Simulation summary

Q: What does PW91 give for W?
A: The conventional cell volume is 32.48 Å³, the number of atoms in the cell is 2 and the volume per atom is 16.24 Å³.

Task: estimate the r²SCAN result for NaGa2 (P6/mmm).
Answer: conventional cell volume 60.78 Å³ and number of atoms in the cell 3

Task: estimate the rVV10 result for SiC2O4 (No. 15).
Answer: conventional cell volume 368.1 Å³ and number of atoms in the cell 28

Q: What does r²SCAN give for Ba2Fe2O5 (P-6m2)?
A: The conventional cell volume (18 atoms) is 288.5 Å³.

Q: What does r2SCAN+rVV10 give for CsBr2Cl (No. 31)?
A: The conventional cell volume is 576.0 Å³ and the number of atoms in the cell is 16.

Task: estimate the r²SCAN result for Ni6Ge2B (No. 189).
Answer: conventional cell volume (Z = 1) 95.76 Å³

Task: estimate the SevenNet-l3i5 (machine-learned potential) result for TaSi2 (No. 139).
Answer: conventional cell volume (Z = 2) 87.12 Å³

Task: estimate the SevenNet-l3i5 (machine-learned potential) result for double perovskite Ba2CoMoO6.
Answer: conventional cell volume 552.4 Å³, number of atoms in the cell 40 and volume per atom 13.81 Å³

Q: What does HSE06 give for KNa3N4Cl2 (Cm)?
A: The conventional cell volume is 379.7 Å³ and the number of formula units Z is 2.

Task: estimate the r²SCAN result for Ta3N5 (Cmcm).
Answer: conventional cell volume 409.0 Å³ and number of atoms in the cell 32

Task: estimate the PBE result for In4NPAs2 (No. 1).
Answer: conventional cell volume 204.0 Å³ and number of formula units Z 1

Task: estimate the BLYP result for NaLaPb2O6 (No. 121).
Answer: conventional cell volume (Z = 2) 322.6 Å³

Task: estimate the PBE result for Zr2NbN3 (No. 71).
Answer: conventional cell volume (Z = 2) 140.1 Å³

Q: What does PBEsol give for La3Rh4Ge4 (No. 139)?
A: The conventional cell volume is 435.6 Å³ and the number of formula units Z is 2.

Task: estimate the PET-OMat-S (machine-learned potential) result for ZrTi5N6 (No. 123).
Answer: conventional cell volume 121.6 Å³, number of formula units Z 1 and volume per atom 10.13 Å³

Q: What does r²SCAN give for CsTi2W7Si18N36 (No. 187)?
A: The conventional cell volume (Z = 1) is 852.5 Å³.

Q: What does PET-MAD-S 1.6+D3(BJ) (machine-learned potential) give for Cs3AuCl2 (I4/mmm)?
A: The conventional cell volume (Z = 2) is 511.9 Å³.

Q: What does r²SCAN give for KInS2 (No. 122)?
A: The conventional cell volume is 462.1 Å³ and the number of formula units Z is 4.

Q: What does PBEsol give for Sb6TeO12 (No. 148)?
A: The conventional cell volume (hexagonal axes) is 894.6 Å³, the number of formula units Z is 3 and the volume per atom is 15.69 Å³.

Task: estimate the PET-OMat-S (machine-learned potential) result for TaNbMoSi6 (P2).
Answer: conventional cell volume 128.9 Å³ and number of atoms in the cell 9

Task: estimate the rev-vdW-DF2 result for WMoBi2Br2 (P-6m2).
Answer: conventional cell volume 143.0 Å³ and number of formula units Z 1

Task: estimate the PET-OMAD-S (machine-learned potential) result for Cs2Hg2Se3 (No. 12).
Answer: conventional cell volume 484.2 Å³ and number of formula units Z 2

Q: What does r2SCAN+rVV10 give for K3GeTe3 (No. 15)?
A: The conventional cell volume (56 atoms) is 2055 Å³.

Q: What does PET-OMAD-S+D3(BJ) (machine-learned potential) give for 3R-CuAlO2?
A: The conventional cell volume (hexagonal axes) is 116.5 Å³ and the number of formula units Z is 3.

Q: What does PBEsol give for CoNiGeSi (No. 25)?
A: The conventional cell volume is 47.41 Å³ and the number of formula units Z is 1.

Task: estimate the r²SCAN result for SmCoBi (No. 216).
Answer: conventional cell volume 287.3 Å³ and number of formula units Z 4

Task: estimate the r²SCAN result for Pt4Ge5 (No. 11).
Answer: conventional cell volume (Z = 2) 313.0 Å³

Task: estimate the rev-vdW-DF2 result for Ga4SeTe5 (R-3m).
Answer: conventional cell volume (hexagonal axes) 776.1 Å³ and number of formula units Z 3

Task: estimate the r²SCAN result for LiMnTe2 (No. 152).
Answer: conventional cell volume 575.3 Å³ and number of atoms in the cell 24

Q: What does PBEsol give for Li2Al2SSe3 (No. 5)?
A: The conventional cell volume is 352.1 Å³ and the number of formula units Z is 2.

Task: estimate the r²SCAN result for Au4Ga2Bi3 (C2/m).
Answer: conventional cell volume (Z = 2) 406.4 Å³

Q: What does r²SCAN give for Ca8AuGa2 (No. 12)?
A: The conventional cell volume (22 atoms) is 672.1 Å³ and the volume per atom is 30.55 Å³.